{"formula": "La4Rh3Pt", "sg": "Pmm2, orthorhombic", "xc": "r2SCAN", "cell volume [Å³]": 192.2, "number of formula units Z": 1}
{"formula": "Sr3SnHf2O9", "sg": "Cmmm, orthorhombic", "xc": "PBE", "conventional cell volume [Å³]": 422.4, "number of atoms in the cell": 30}
{"formula": "zincblende cadmium selenide", "sg": "F-43m, cubic", "xc": "WC", "volume of the unit cell [Å³]": 224.6, "number of atoms in the cell": 8, "volume per atom [Å³]": 28.07}
{"formula": "TiVMoCu", "sg": "F-43m, cubic", "xc": "r2SCAN", "volume of the conventional unit cell (Z = 4) [Å³]": 226.3}
{"formula": "WSiO5", "sg": "C2/c, monoclinic", "xc": "HSE06", "cell volume (28 atoms) [Å³]": 359.2, "volume per atom [Å³]": 12.83}
{"formula": "Mg3SeTe2", "sg": "P3m1, trigonal", "xc": "LDA", "unit cell volume (Z = 1) [Å³]": 183.0}
{"formula": "Y2SnN", "sg": "R-3m, rhombohedral", "xc": "LDA", "unit cell volume (hexagonal axes) [Å³]": 236.2, "number of formula units Z": 3}
{"formula": "cobalt digermanide", "sg": "Fm-3m, cubic", "xc": "LDA", "unit cell volume (Z = 4) [Å³]": 172.1, "volume per atom [Å³]": 14.34}
{"formula": "beta-Y2Si2O7", "sg": "C2/m", "xc": "r2SCAN", "cell volume V (22 atoms) [Å³]": 286.7, "volume per atom [Å³]": 13.03}
{"formula": "MgCdSe2", "sg": "R3m, rhombohedral", "xc": "PBEsol", "unit cell volume (hexagonal axes) [Å³]": 651.5, "number of formula units Z": 6}
{"formula": "TaNbSi", "sg": "Fmmm, orthorhombic", "xc": "PBEsol", "unit-cell volume [Å³]": 381.7, "number of formula units Z": 8}
{"formula": "TaNbSe8I", "sg": "I422, tetragonal", "xc": "PBEsol", "volume of the conventional unit cell (Z = 4) [Å³]": 1136, "volume per atom [Å³]": 25.81}
{"formula": "Cs2NiAl4Si2", "sg": "P-3m1, trigonal", "xc": "r2SCAN+rVV10", "volume of the conventional unit cell [Å³]": 248.4, "number of atoms in the cell": 9}
{"formula": "TiGe3O8", "sg": "C222", "xc": "PBEsol", "cell volume V (Z = 2) [Å³]": 258.7}
{"formula": "CaNi4Ga2", "sg": "P42/mnm", "xc": "r2SCAN", "volume of the conventional unit cell [Å³]": 196.4, "number of formula units Z": 2}
{"formula": "zinc iodide", "sg": "P-3m1, trigonal", "xc": "BEEF-vdW", "volume of the conventional unit cell (3 atoms) [Å³]": 107.9}